First-principles data

SrV4O9 (P4/n) by r2SCAN+U → modulus of elasticity in shear 39.6 GPa, E 95.7 GPa, Poisson's ratio σ 0.21, calculated density 3.89 g cm⁻³, bulk modulus 35.7 GPa, universal anisotropic index 3.3
S$_2$SeSiTl$_2$ (P-1, #2) by r2SCAN+rVV10 → modulus of elasticity in shear 9.6 GPa, E 25.1 GPa, Poisson's ratio σ 0.31, calculated density 6.02 g cm⁻³, bulk modulus 21.3 GPa, universal anisotropic index 3.0
C$_8$H$_8$N$_2$Na$_2$O$_{14}$U (P-1, #2) by r2SCAN+U → modulus of elasticity in shear 14.6 GPa, E 37.4 GPa, Poisson's ratio σ 0.28, calculated density 2.91 g cm⁻³, bulk modulus 23.0 GPa, universal anisotropic index 3.6
K$_2$ZrTe$_3$ (potassium zirconium telluride) (P2$_1$/c, #14) by r2SCAN+rVV10 → modulus of elasticity in shear 6.9 GPa, E 18.2 GPa, Poisson's ratio σ 0.33, calculated density 4.29 g cm⁻³, bulk modulus 15.7 GPa, universal anisotropic index 4.2
YFe$_2$C$_2$ (yttrium iron carbide) (I4/mmm, #139) by r2SCAN → modulus of elasticity in shear 93.8 GPa, E 239 GPa, Poisson's ratio σ 0.28, calculated density 6.65 g cm⁻³, bulk modulus 176 GPa, universal anisotropic index 1.0
Zr-Ru-Ga compound Zr$_3$Ru$_4$Ga (R-3m, #166) by r2SCAN → modulus of elasticity in shear 86.7 GPa, E 227 GPa, Poisson's ratio σ 0.31, calculated density 9.50 g cm⁻³, bulk modulus 200 GPa, universal anisotropic index 0.11
cubic calcium sulfoaluminate by r2SCAN → modulus of elasticity in shear 28.4 GPa, E 77.3 GPa, Poisson's ratio σ 0.36, calculated density 2.70 g cm⁻³, bulk modulus 93.7 GPa, universal anisotropic index 1.1; vs measured: Ca4Al6O12(SO4) (cubic, distorted sodalite type, I4132): density = 2607 kg/m³ (X-ray)
Ba$_3$Cu$_4$As$_4$ (barium copper arsenide) (C2/m, #12) by r2SCAN → modulus of elasticity in shear 33.1 GPa, E 79.3 GPa, Poisson's ratio σ 0.20, calculated density 6.14 g cm⁻³, bulk modulus 38.6 GPa, universal anisotropic index 0.91
NiRe2O8 (C2/m) by r2SCAN+U+rVV10 → modulus of elasticity in shear 20.4 GPa, E 46.5 GPa, Poisson's ratio σ 0.14, calculated density 5.94 g cm⁻³, bulk modulus 9.2 GPa, universal anisotropic index 8.2
As$_2$HfS$_2$ (R-3m, #166) by r2SCAN+rVV10 → modulus of elasticity in shear 19 GPa, E 48 GPa
La$_2$NiSi (lanthanum nickel silicide) (P2$_1$/m, #11) by r2SCAN → modulus of elasticity in shear 14.7 GPa, E 40.1 GPa, Poisson's ratio σ 0.36, calculated density 6.03 g cm⁻³, bulk modulus 47.4 GPa, universal anisotropic index 2.5
SrCu2Zn (R-3m) by r2SCAN → modulus of elasticity in shear 24.0 GPa, E 63.2 GPa, Poisson's ratio σ 0.31, calculated density 5.65 g cm⁻³, bulk modulus 54.5 GPa, universal anisotropic index 2.0